- lithium orthothiostannate (Li4SnS4) (space group I41/amd): hybrid DFT (HSE06) calculated band gap 2.60 eV; vs lab value: Li4SnS4 (orthorhombic, Pnma): band gap 3.54 eV
- KCu4S3 (space group P4/mmm), wavelength: 2480, thickness: 10: DFT (r2SCAN) contrast of the reflectance between polarisations at 2480 nm 15 points